DFT results

formula, space group, method, result
rhombohedral Ga4PAs2Sb, R3m, DFT (LDA), unit cell volume (hexagonal axes) 546.5 Å³; number of formula units Z 3; volume per atom 22.77 Å³
delafossite copper(I) gallium oxide, -, DFT-HSE06, cell volume V (hexagonal axes) 131.8 Å³; number of atoms in the cell 12
CaSc4In2S8, C2/m, r²SCAN+rVV10, unit cell volume 687.6 Å³; number of formula units Z 2
monoclinic strontium hafnium zirconium oxide Sr2HfZrO6, C2/m, SevenNet-l3i5 (machine-learned potential), cell volume V 283.0 Å³; number of atoms in the cell 20; volume per atom 14.15 Å³
tetragonal lead zinc tin telluride Pb2ZnSnTe4, P4/mmm, PET-OMat-S (machine-learned potential), unit-cell volume 259.6 Å³; number of atoms in the cell 8
trigonal Ti12Al6CN5, P-31m, DFT-PBEsol, volume of the conventional unit cell (Z = 1) 312.0 Å³
monoclinic calcium zinc germanide CaZn11Ge, C2/m, DFT-r2SCAN, volume of the unit cell (Z = 2) 410.5 Å³
monoclinic nickel silver gold selenide Ni2AgAuSe8, C2/m, DFT-PBEsol, cell volume (24 atoms) 468.0 Å³; volume per atom 19.50 Å³
rhombohedral ordered Si0.5Ge0.5, R-3m, LAK, unit-cell volume (hexagonal axes) 265.8 Å³; number of atoms in the cell 12; volume per atom 22.15 Å³
orthorhombic Nb-V-W compound NbV4W3, Pmmm, DFT-r2SCAN, cell volume V (Z = 1) 117.7 Å³
rhombohedral GeBi2Te4, R-3m, GFN1-xTB (tight binding), volume of the unit cell (hexagonal axes) 590.8 Å³; number of atoms in the cell 21
rhombohedral sodium nickel platinum oxide Na3Ni3PtO8, R-3, r²SCAN+U, "unit cell volume (hexagonal axes, 45 atoms) 489.1 Å³"